## monoclinic SrCa$_{3}$Hf$_{4}$O$_{12}$ (Pm), N$_{O}$ defect, site 2c at 0.69 0.31 0.66
HSE06 results
remark: further charges may be stable
charge-state transition level (3+/2+) referenced to the VBM: 1.49 eV
charge-state transition level (3+/2+) under the CBM: 4.58 eV
charge-state transition level (2+/0) referenced to the VBM: 1.79 eV
charge-state transition level (2+/0) under the CBM: 4.28 eV
charge-state transition level (0/1-) referenced to the VBM: 2.26 eV
charge-state transition level (0/1-) under the CBM: 3.81 eV

## orthorhombic FeSbO$_{4}$ (Cmmm), (111) surface plane, terminated by 2 O over FeSb, from the bulk band edges
r2SCAN+U results
conduction band minimum below the vacuum level: 5.32 eV

## orthorhombic ZrPt$_{5}$ (Cmmm)
PBEsol results
formation energy per atom: -0.72 eV per atom

## tetragonal La$_{2}$TiRh$_{3}$As$_{4}$ (P$\bar{4}$m2)
r2SCAN results
Rh 4d orbital occupancy per atom: 8.3
centroid of the occupied Rh 4d PDOS (E$_{F}$ = 0): -2.79 eV
As 4s orbital occupancy per atom: 1.5
centroid of the occupied As 4s PDOS (E$_{F}$ = 0): -11.75 eV
As 4p orbital occupancy per atom: 3.5
centroid of the occupied As 4p PDOS (E$_{F}$ = 0): -4.02 eV

## monoclinic ordered Ga$_{0.8}$Al$_{0.2}$Sb (Cm), +1.5% uniaxial strain along [0001], other dimensions held
r2SCAN results
calculated smallest valence-to-conduction band gap at the same k-point: 0.403 eV
experiment: Ga0.8Al0.2Sb (alloy, F-43m): band gap = 0.94 eV (300 K, cast ingot, p-type 8.6e17 to 2.8e18 cm-3, optical)

## triclinic C$_{31}$H$_{34}$Co$_{3}$O$_{6}$P$_{3}$ (P1)
r2SCAN+rVV10 shifted to the HSE06 gap results
long-wavelength refractive index: 1.87
electronic part of the relative permittivity (ε$_{el}$): 3.51
n(589 nm): 1.95
zero-frequency electronic birefringence Δn(0): 0.045
birefringence value (Δn) at λ = 589 nm: 0.030
Abbe coefficient: 12

## cubic KNa$_{2}$GaH$_{6}$ (Fm$\bar{3}$m)
r2SCAN results
remark: doubtful
hole conductivity effective mass (directional harmonic mean): 5.871 m₀

## rhombohedral Lu$_{2}$SnAt$_{2}$ (R$\bar{3}$m), 119Sn Mössbauer spectrum
r2SCAN+rVV10 results
δ(Sn) relative to CaSnO$_{3}$ or SnO$_{2}$: 1.79 mm/s
Sn quadrupole splitting: -0.03 mm/s
electric field gradient (EFG) V$_{zz}$ at tin nuclei: 0.37 ×10²¹ V/m²
η$_{Q}$(Sn): 0.00

## orthorhombic NaTl$_{2}$SrBr$_{5}$ (Cmc2$_{1}$)
r2SCAN+rVV10 results
volume per atom: 33.0 Å3/atom

## orthorhombic SrSn$_{4}$ (Cmcm)
r2SCAN results
DOS at E$_{F}$ with SOC: 0.45 per eV per atom

## monoclinic BaAg$_{2}$SiSe$_{2}$S$_{2}$ (C2)
HSE06+SOC results
intrinsic electron or hole concentration at 900 K: 9.9e+14 cm^-3

## SrPtSi2 (R-3m)
r2SCAN results
Sr 4d PDOS at E$_{F}$ (states/eV/Sr atom): 0.29
Pt 5d PDOS at E$_{F}$ (states/eV/Pt atom): 0.13
Si 3p PDOS at E$_{F}$ (states/eV/Si atom): 0.26